First-principles data

- MnBeZn2O4 [I-42m], -2.4% uniaxial strain along [110]: CAM-B3LYP lowest optical phonon frequency at Γ (imaginary shown as negative) 158.9 cm⁻¹
- CaUV2O9 [Pmn2_1, No. 31]: r²SCAN calculated spin-orbit-corrected direct band-gap energy 2.31 eV
- NaRbK2OI2 [I4mm, No. 107]: rSCAN heat of formation -1.5 eV/atom
- ordered ZrIn0.75Al0.25 [P4/mmm, No. 123]: r²SCAN ρλ along the worst axis 42.7 ×10⁻¹⁶ Ω m²